Simulation summary

DFT-r2SCAN gives RhGaCuSe$_{4}$ (P4$_{1}$22) an energy above hull of 68 meV/atom, a cohesive energy of 3.67 eV/atom, a states at Fermi level of 0.79 per eV per atom, an unenhanced Sommerfeld coefficient of 13.02 mJ/(mol K²) and a density of 6.47 g/cm³.
DFT-r2SCAN gives HfRh8 (I4/mmm) an energy above hull of 58 meV/atom, a cohesive energy of 5.83 eV/atom, a states at Fermi level of 1.11 per eV per atom, an unenhanced Sommerfeld coefficient of 23.58 mJ/(mol K²), a density of 12.87 g/cm³ and a formation energy with spin-orbit coupling of -0.292 eV/atom.
DFT-r2SCAN gives AuRhY$_{3}$ (P$\bar{1}$) an energy above hull of 91 meV/atom, a cohesive energy of 4.94 eV/atom, a states at Fermi level of 0.70 per eV per atom, an unenhanced Sommerfeld coefficient of 8.25 mJ/(mol K²), a density of 7.48 g/cm³ and a formation energy with spin-orbit coupling of -0.711 eV/atom.
DFT-r2SCAN gives Zr2Co2Zn (P4/mbm) an energy above hull of 84 meV/atom, a cohesive energy of 4.69 eV/atom, a states at Fermi level of 0.58 per eV per atom, an unenhanced Sommerfeld coefficient of 6.90 mJ/(mol K²) and a density of 7.51 g/cm³.
DFT-r2SCAN predicts that Ta2RuSi2 (P4/mbm) has an energy above hull of 72 meV/atom, a cohesive energy of 6.91 eV/atom, a states at Fermi level of 0.15 per eV per atom, an unenhanced Sommerfeld coefficient of 1.75 mJ/(mol K²), a density of 11.54 g/cm³ and a formation energy with spin-orbit coupling of -0.604 eV/atom.
DFT-r2SCAN gives U$_{2}$MnN$_{3}$ (Immm) an energy above hull of 2 meV/atom, a cohesive energy of 6.14 eV/atom, a states at Fermi level of 0.53 per eV per atom, an unenhanced Sommerfeld coefficient of 7.50 mJ/(mol K²), a density of 12.26 g/cm³ and a formation energy with spin-orbit coupling of -1.411 eV/atom. As measured, it has a density of 12.587 g/cm³ (from lattice constants).
DFT-r2SCAN predicts that SnZn$_{2}$La$_{3}$ (P$\bar{3}$m1) has an energy above hull of 70 meV/atom, a cohesive energy of 3.51 eV/atom, a states at Fermi level of 0.86 per eV per atom, an unenhanced Sommerfeld coefficient of 12.18 mJ/(mol K²), a density of 6.53 g/cm³ and a formation energy with spin-orbit coupling of -0.508 eV/atom.
DFT-r2SCAN gives TcLu$_{2}$Ba$_{3}$O$_{9}$ (P$\bar{3}$m1) an energy above hull of 0.0 meV/atom, a cohesive energy of 6.12 eV/atom, a states at Fermi level of 0.14 per eV per atom, an unenhanced Sommerfeld coefficient of 4.8 mJ/(mol K²) and a density of 7.50 g/cm³.